Simulation summary

When Li2NiBr5 in Cm, no. 8 is calculated with MACE-MPA-0 (machine-learned potential), the unit cell volume (Z = 2) is 433.2 Å³ and the volume per atom is 27.07 Å³.
We ran r²SCANh on Cs3Ge8Bi in Imm2, no. 44 and found that its unit cell volume is 952.3 Å³ and its number of atoms in the cell is 24.
When SbAsSe4 in P-1, no. 2 is calculated with r²SCAN+D3(BJ), the unit cell volume is 331.9 Å³, the number of atoms in the cell is 12 and the volume per atom is 27.66 Å³.
We ran r2SCAN on V3MoCu4Al4 in I4mm and found that its unit cell volume is 323.0 Å³, its number of atoms in the cell is 24 and its volume per atom is 13.46 Å³.
When Hf4N5 in I4/m, no. 87 is calculated with r2SCAN, the unit cell volume (Z = 2) is 225.9 Å³.
We ran MS1 on LaPdAuZn in R3m and found that its unit cell volume (hexagonal axes, Z = 3) is 254.0 Å³.
We ran r2SCAN on KZn(SO4)Cl in P21, no. 4 and found that its unit cell volume (16 atoms) is 282.4 Å³ and its volume per atom is 17.65 Å³.
When Sc3Co2Zn in P4/mmm is calculated with PET-OMat-S (machine-learned potential), the unit cell volume is 98.59 Å³ and the number of formula units Z is 1.
We ran LDA on PZT 50/50 in Pmm2, no. 25 and found that its unit cell volume (10 atoms) is 131.7 Å³.
We ran LDA on PtPd3 in Cmmm, no. 65 and found that its unit cell volume (Z = 2) is 114.2 Å³ and its volume per atom is 14.28 Å³.
We ran r2SCAN on Rb2Pb4O7 in P-1, no. 2 and found that its unit cell volume is 499.2 Å³ and its number of atoms in the cell is 26.
When Fr2CsBiH2F4 in I4/mmm, no. 139 is calculated with r2SCAN, the unit cell volume is 517.2 Å³ and the number of formula units Z is 2.
We ran PET-OMat-S+D3(BJ) (machine-learned potential) on HfSi2O6 in C222, no. 21 and found that its unit cell volume is 306.1 Å³ and its number of formula units Z is 2.
We ran PBEsol on LaBiGeN2O2 in P3m1, no. 156 and found that its unit cell volume is 122.6 Å³, its number of formula units Z is 1 and its volume per atom is 17.52 Å³.
We ran r2SCAN on VInO3 in P63/mmc, no. 194 and found that its unit cell volume is 123.1 Å³ and its number of formula units Z is 2.
When Au6In2Si in R-3m, no. 166 is calculated with r2SCAN, the unit cell volume (hexagonal axes, 27 atoms) is 523.8 Å³ and the volume per atom is 19.40 Å³.
We ran r2SCAN on SrTiGe3 in P63/mmc, no. 194 and found that its unit cell volume is 210.2 Å³, its number of atoms in the cell is 10 and its volume per atom is 21.02 Å³.
We ran LDA on LiBeP in P63/mmc and found that its unit cell volume is 67.10 Å³ and its number of atoms in the cell is 6.
We ran revPBE on Mo6AlPt in Pm-3, no. 200 and found that its unit cell volume (Z = 1) is 125.4 Å³ and its volume per atom is 15.67 Å³.
We ran r²SCAN+rVV10 on RbTlSrCl6 in P-31c, no. 163 and found that its unit cell volume is 599.8 Å³ and its number of formula units Z is 2.
We ran PBEsol on nickel disilicide in Fm-3m, no. 225 and found that its unit cell volume is 156.5 Å³ and its number of formula units Z is 4.
When zinc-blende InP in F-43m is calculated with vdW-DF-cx, the unit cell volume is 204.7 Å³, the number of atoms in the cell is 8 and the volume per atom is 25.59 Å³.
When Ca2SnTe3 in Immm, no. 71 is calculated with r2SCAN, the unit cell volume (12 atoms) is 392.9 Å³.
We ran PBEsol on In2Al3As5 in I-4m2 and found that its unit cell volume is 496.2 Å³ and its number of formula units Z is 2.